First-principles data

## Al5Cu2Zr [No. 139]
r2SCAN results
electron occupation of the 4d subshell per zirconium atom: 3.6
occupied Zr 4d band centre relative to EF: -2.71 eV
electron occupation of the 3d subshell per copper atom: 9.7
occupied Cu 3d band centre relative to EF: -4.63 eV
electron occupation of the 3p subshell per aluminum atom: 2.3
occupied Al 3p band centre relative to EF: -4.42 eV

## Ga3Gd2Zn [No. 8]
r2SCAN results
electron occupation of the 5d subshell per gadolinium atom: 2.3
occupied Gd 5d band centre relative to EF: -2.39 eV
electron occupation of the 4f subshell per gadolinium atom: 7.0
occupied Gd 4f band centre relative to EF: -5.48 eV
electron occupation of the 3d subshell per zinc atom: 9.9
occupied Zn 3d band centre relative to EF: -7.63 eV

## Eu3O10Os2 [No. 12]
r2SCAN results
electron occupation of the 2p subshell per oxygen atom: 4.8
occupied O 2p band centre relative to EF: -3.80 eV

## Au5Sb2Sn [No. 11]
r2SCAN results
electron occupation of the 5s subshell per antimony atom: 1.8
occupied Sb 5s band centre relative to EF: -9.51 eV
electron occupation of the 5p subshell per antimony atom: 3.5
occupied Sb 5p band centre relative to EF: -3.71 eV

## AlBi3Mo2O12 [No. 15]
r2SCAN results
electron occupation of the 4d subshell per molybdenum atom: 3.4
occupied Mo 4d band center relative to the valence band maximum: -4.41 eV
electron occupation of the 2p subshell per oxygen atom: 4.9
occupied O 2p band center relative to the valence band maximum: -2.68 eV

## Ag2In3Ti3 [No. 71]
r2SCAN results
electron occupation of the 5p subshell per indium atom: 2.6
occupied In 5p band centre relative to EF: -3.15 eV

## C8H24Cl2N2O [C2/c]
r2SCAN+rVV10 results
electron occupation of the 2p subshell per carbon atom: 3.1
occupied C 2p band center relative to the valence band maximum: -3.98 eV
electron occupation of the 1s subshell per hydrogen atom: 0.6
occupied H 1s band center relative to the valence band maximum: -4.84 eV
electron occupation of the 2p subshell per oxygen atom: 5.0
occupied O 2p band center relative to the valence band maximum: -3.48 eV

## OSU [No. 129]
r2SCAN results
electron occupation of the 3p subshell per sulfur atom: 4.5
occupied S 3p band centre relative to EF: -3.11 eV

## As2HfTi [No. 187]
r2SCAN results
electron occupation of the 5d subshell per hafnium atom: 3.1
electron occupation of the 3d subshell per titanium atom: 2.9
occupied Ti 3d band centre relative to EF: -2.50 eV
electron occupation of the 4s subshell per arsenic atom: 1.5
occupied As 4s band centre relative to EF: -11.91 eV
electron occupation of the 4p subshell per arsenic atom: 3.8

## KHgIn3 [I4mm]
r2SCAN results
electron occupation of the 5p subshell per indium atom: 2.2
occupied In 5p band centre relative to EF: -2.66 eV

## tetragonal MnFeAs [P4/nmm]
r2SCAN results
electron occupation of the 3d subshell per manganese atom: 5.6
occupied Mn 3d band centre relative to EF: -3.52 eV
electron occupation of the 3d subshell per iron atom: 6.8
occupied Fe 3d band centre relative to EF: -3.07 eV
electron occupation of the 4s subshell per arsenic atom: 1.7
occupied As 4s band centre relative to EF: -12.55 eV

## NbNi2Sn [No. 194]
r2SCAN results
electron occupation of the 3d subshell per nickel atom: 8.9
occupied Ni 3d band centre relative to EF: -2.26 eV
electron occupation of the 4d subshell per niobium atom: 4.3
occupied Nb 4d band centre relative to EF: -2.68 eV
electron occupation of the 5s subshell per tin atom: 1.3
occupied Sn 5s band centre relative to EF: -8.76 eV

## CsCuF6Ga [No. 74]
r2SCAN+U results
electron occupation of the 5p subshell per cesium atom: 6.0
occupied Cs 5p band center relative to the valence band maximum: -5.78 eV
electron occupation of the 3d subshell per copper atom: 9.1
occupied Cu 3d band center relative to the valence band maximum: -2.82 eV
electron occupation of the 4s subshell per gallium atom: 0.4
occupied Ga 4s band center relative to the valence band maximum: -6.58 eV

## La3Ir3Sb4 [I-43d]
r2SCAN results
electron occupation of the 5d subshell per lanthanum atom: 2.2
occupied La 5d band centre relative to EF: -2.70 eV
electron occupation of the 4f subshell per lanthanum atom: 0.2
occupied La 4f band centre relative to EF: -1.91 eV
electron occupation of the 5d subshell per iridium atom: 8.1
occupied Ir 5d band centre relative to EF: -2.54 eV

## In3Ir2Mg3Pt [No. 189]
r2SCAN results
electron occupation of the 5p subshell per indium atom: 2.5
occupied In 5p band centre relative to EF: -3.58 eV

## AgAsMgO4 [No. 82]
r2SCAN results
electron occupation of the 4d subshell per silver atom: 9.9
occupied Ag 4d band center relative to the valence band maximum: -1.18 eV
electron occupation of the 4s subshell per arsenic atom: 0.5
occupied As 4s band center relative to the valence band maximum: -8.98 eV
electron occupation of the 4p subshell per arsenic atom: 1.2
occupied As 4p band center relative to the valence band maximum: -5.48 eV